Calculated properties

Q: What does r2SCAN+rVV10 give for K2AgF6 (space group I4/mmm)?
A: The conventional cell volume (Z = 2) is 271.1 Å³.

Task: estimate the r2SCAN result for trigonal K11Zr24N36 (potassium zirconium nitride) (space group No. 162).
Answer: volume of the conventional unit cell (Z = 1) 1027 Å³

Task: estimate the rev-vdW-DF2 result for tetragonal FeSe (iron selenide) (space group No. 129) (remark: doubtful).
Answer: volume of the conventional unit cell (Z = 2) 72.58 Å³

Q: What does r2SCAN+D3(BJ)-ATM give for tetragonal MgAl2Se4 (magnesium aluminum selenide) (space group No. 111)?
A: The volume of the conventional unit cell (Z = 1) is 174.3 Å³.